crystal; space group; theory; result
tetragonal BaSm2PdO5; P4/mbm, #127; DFT-PBE; "unit cell volume 267.7 Å³; number of atoms in the cell 18; volume per atom 14.87 Å³"
HfZr2B2; C2/m; DFT-HSE06; "volume of the unit cell 168.5 Å³; number of formula units Z 2"
orthorhombic La2CrFeB8; Amm2, #38; PET-OMat-S (machine-learned potential); "cell volume V (Z = 2) 256.7 Å³; volume per atom 10.70 Å³"
krautite (MnHAsO4·H2O); -; r2SCAN+U+rVV10; volume of the conventional unit cell (Z = 8) 842.4 Å³
triclinic C7H5Br2NO2; P-1, #2; r2SCAN+D3(BJ); "cell volume 409.4 Å³; number of formula units Z 2"
tetragonal Au4Cu; I4/mmm, #139; EAM (force field); "unit-cell volume 159.7 Å³; number of formula units Z 2"
trigonal NaLiHgF6; P312, #149; DFT-r2SCAN; unit-cell volume (9 atoms) 118.5 Å³
orthorhombic LuRu2GaC; Cmcm, #63; DFT-PBEsol; "cell volume V 290.1 Å³; number of atoms in the cell 20; volume per atom 14.50 Å³"
monoclinic Bi2CdS4; C2/m, #12; AM05; "conventional cell volume 684.3 Å³; number of atoms in the cell 28; volume per atom 24.44 Å³"
monoclinic TlZrF7; P2_1/c, #14; DFT-PBEsol; "cell volume V (36 atoms) 532.1 Å³; volume per atom 14.78 Å³"
tetragonal TiAg; P4/mmm, #123; DFT-r2SCAN; cell volume (2 atoms) 33.54 Å³
rhombohedral Li4Ce3AgSe8; R-3m, #166; DFT-r2SCAN; "unit cell volume (hexagonal axes) 1139 Å³; number of atoms in the cell 48"
hexagonal Ti6IrS2; P-62m, #189; PET-OMat-S (machine-learned potential); "volume of the conventional unit cell 138.1 Å³; number of atoms in the cell 9"
tetragonal RuMn; P4/mmm, #123; DFT-PBEsol; "unit-cell volume 24.44 Å³; number of atoms in the cell 2"
NiCO3; R-3c; rVV10; volume of the unit cell (hexagonal axes, Z = 6) 276.6 Å³
rhombohedral Sc3GaO6; R3, #146; PET-OMAD-S (machine-learned potential); "conventional cell volume (hexagonal axes, Z = 3) 331.8 Å³; volume per atom 11.06 Å³"